Simulation summary

Within DFT-r2SCAN, tetragonal Cu2BaSbAs (#129) is found to have a Ba 5d contribution to N(EF) in states per eV per Ba atom of 0.19, a Cu 3d contribution to N(EF) in states per eV per Cu atom of 0.20, a Sb 5s contribution to N(EF) in states per eV per Sb atom of 0.013, a Sb 5p contribution to N(EF) in states per eV per Sb atom of 0.64, an As 4s contribution to N(EF) in states per eV per As atom of 0.041 and an As 4p contribution to N(EF) in states per eV per As atom of 0.50.
TaNiSe3 (P21/m) was studied in r²SCAN+rVV10, where its Ni 3d contribution to N(EF) in states per eV per Ni atom equals 0.83, its Ta 5d contribution to N(EF) in states per eV per Ta atom equals 0.29 and its Se 4p contribution to N(EF) in states per eV per Se atom equals 0.27.